With PET-OMAD-S (machine-learned potential), we obtain for La4NAsSb2 (space group P2/m, monoclinic) a volume of the unit cell (Z = 1) of 227.1 Å³ and a volume per atom of 28.39 Å³.
Calculations on Zr2N2O (space group I4/mmm) with GGA-PBEsol (remark: doubtful: it relaxed to a cell whose proportions differ from the given one's by over 8%) yield a conventional cell volume of 175.3 Å³, a number of formula units Z of 2 and a volume per atom of 17.53 Å³.
Calculations on vanadium aluminium carbide MAX phase (space group P6_3/mmc, hexagonal) with r²SCAN yield a conventional cell volume of 94.56 Å³ and a number of formula units Z of 2.
Calculations on CrMoO6 (space group P4mm, tetragonal) with r²SCAN yield a cell volume of 109.3 Å³ and a number of formula units Z of 1.
Calculations on In3GaO6 (space group R3, rhombohedral) with SevenNet-l3i5+D3(BJ) (machine-learned potential) yield a unit cell volume (hexagonal axes) of 365.5 Å³, a number of atoms in the cell of 30 and a volume per atom of 12.18 Å³.
With GGA-PBEsol, we obtain for Ta2NiAl3 (space group R-3m, rhombohedral) a cell volume V (hexagonal axes) of 260.6 Å³, a number of formula units Z of 3 and a volume per atom of 14.48 Å³.
Calculations on FeNiB2 (space group Amm2) with r²SCAN yield a volume of the conventional unit cell of 63.68 Å³, a number of atoms in the cell of 8 and a volume per atom of 7.960 Å³.
With r²SCAN, we obtain for MgSi7C7 (space group P3m1, trigonal) a conventional cell volume (15 atoms) of 159.8 Å³.
With SevenNet-l3i5+D3(BJ) (machine-learned potential), we obtain for HfAs2O6F2 (space group P-3m1) a volume of the conventional unit cell of 168.8 Å³ and a number of atoms in the cell of 11.
Calculations on Hg4MgZnSe4Te2 (space group C222, orthorhombic) with GGA-PBEsol yield a conventional cell volume (Z = 2) of 694.3 Å³ and a volume per atom of 28.93 Å³.
With GGA-PBE, we obtain for RuCoNiGe6 (space group C2, monoclinic) a conventional cell volume (Z = 2) of 291.0 Å³ and a volume per atom of 16.17 Å³.
With r²SCAN, we obtain for KSbO2 (space group C2/c) a cell volume (16 atoms) of 301.4 Å³.
With r²SCAN, we obtain for TiCuAl2 (space group I-4m2, tetragonal) a volume of the unit cell (8 atoms) of 117.5 Å³.
With r²SCAN+rVV10, we obtain for Tl2C15F2 (space group P321, trigonal) a cell volume V of 466.3 Å³, a number of atoms in the cell of 38 and a volume per atom of 12.27 Å³.
With r²SCAN, we obtain for CaBeZr2N4 (space group Cmcm, orthorhombic) a cell volume of 377.6 Å³, a number of formula units Z of 4 and a volume per atom of 11.80 Å³.
Calculations on FeZrOF5 (space group Pm, monoclinic) with r²SCAN+U yield a unit cell volume (Z = 1) of 112.8 Å³ and a volume per atom of 14.10 Å³.
With r²SCAN, we obtain for AuGaTe2 (space group I-42d) a conventional cell volume of 481.1 Å³ and a number of formula units Z of 4.
Calculations on Na3La2AcTe6 (space group C2/m, monoclinic) with GGA-PBEsol yield a conventional cell volume (Z = 2) of 820.7 Å³.
Calculations on w-aluminium nitride with GGA-PBE yield a unit cell volume (Z = 2) of 42.81 Å³ and a volume per atom of 10.70 Å³.
Calculations on A15 V3Au (space group Pm-3n, cubic) with GGA-PBEsol yield a volume of the conventional unit cell (8 atoms) of 111.0 Å³.
With r²SCAN, we obtain for NiAuSnBi (space group P2_1/m, monoclinic) a volume of the conventional unit cell (8 atoms) of 168.2 Å³.
With GGA-PBEsol, we obtain for Cu2SnTe3 (space group Imm2, orthorhombic) a cell volume (Z = 2) of 335.5 Å³.
Calculations on Ni2InSn (space group Cmcm, orthorhombic) with r²SCAN yield a cell volume of 245.3 Å³, a number of atoms in the cell of 16 and a volume per atom of 15.33 Å³.
Calculations on carbon dioxide (CO2) (space group P4_2/mnm, tetragonal) with GGA-PBEsol yield a cell volume V of 54.39 Å³, a number of atoms in the cell of 6 and a volume per atom of 9.065 Å³.